Computed values

r2SCAN meta-GGA gives MgHg2 in #139 a volume of the unit cell of 130.4 Å³, a number of formula units Z of 2 and a volume per atom of 21.73 Å³.
HSEsol gives wittichenite (BiCu3S3) a volume of the unit cell (Z = 4) of 525.6 Å³.
HSE06 hybrid DFT gives Cs2CaClI3 in #71 a volume of the unit cell of 661.4 Å³ and a number of formula units Z of 2.
PET-OMat-S (machine-learned potential) predicts that wurtzite MgO in P63mc has a volume of the unit cell of 48.82 Å³, a number of formula units Z of 2 and a volume per atom of 12.21 Å³.
DFT (PBE) predicts that Li9Al in #12 has a volume of the unit cell of 737.6 Å³ and a number of formula units Z of 4.
r2SCAN+U gives V2O5 in Fdd2 a volume of the unit cell (Z = 8) of 1019 Å³ and a volume per atom of 18.19 Å³.
DFT (PBEsol) gives Ru4PtRh3Co6 in Pm a volume of the unit cell of 175.1 Å³ and a number of formula units Z of 1.
DFT (PBEsol) gives In6O in #166 a volume of the unit cell (hexagonal axes) of 1278 Å³ and a number of atoms in the cell of 42.
AM05 gives Nb3MoN4 in #187 a volume of the unit cell (Z = 1) of 82.04 Å³.
HSE06 hybrid DFT gives WNb5C6 in #187 a volume of the unit cell (12 atoms) of 134.1 Å³ and a volume per atom of 11.18 Å³.
vdW-DF-cx predicts that CaMg3H4N4 in #3 has a volume of the unit cell (12 atoms) of 125.9 Å³ and a volume per atom of 10.49 Å³.
r2SCAN+D3(BJ) gives TaNbSn3S7Se3 in #8 a volume of the unit cell (Z = 2) of 710.2 Å³.
r2SCAN meta-GGA gives Ca3Mg in #221 a volume of the unit cell (Z = 1) of 147.5 Å³.
DFT (PBEsol) gives Ca2Cr2N3 in #12 a volume of the unit cell of 172.9 Å³ and a number of formula units Z of 2.
r2SCAN+SOC gives TiP-type molybdenum monocarbide a volume of the unit cell of 83.33 Å³ and a number of formula units Z of 4.
r2SCAN meta-GGA predicts that Na4MgCl6 in #167 has a volume of the unit cell (hexagonal axes, Z = 6) of 1492 Å³.